Computed values

GeNbCl8 in Cmmm by the Bethe-Salpeter equation (on r2SCAN's bands) -> S1 exciton binding energy (BSE) 1.684 eV, energy of the first non-dark singlet exciton relative to the lowest singlet 1684 meV, exciton singlet–triplet splitting 393.6 meV
CoNdO9PbSrTi2 in P3c1 by the Bethe-Salpeter equation (on r2SCAN's bands) -> S1 exciton binding energy (BSE) 1.154 eV, energy of the first non-dark singlet exciton relative to the lowest singlet 1073 meV, exciton singlet–triplet splitting 628.6 meV
RbAuO2 in Cmcm, gap: G0W0 by the Bethe-Salpeter equation (on r2SCAN's bands) -> S1 exciton binding energy (BSE) 2.108 eV, energy of the first non-dark singlet exciton relative to the lowest singlet 767 meV, exciton singlet–triplet splitting 437.6 meV
CuKS in Pnma by the Bethe-Salpeter equation (on r2SCAN's bands) -> S1 exciton binding energy (BSE) 0.813 eV, total oscillator strength of the lowest bright exciton 2.45 per nm³, f_osc (first bright exciton, optimal polarization) 7.4 per nm³, exciton singlet–triplet splitting 95.0 meV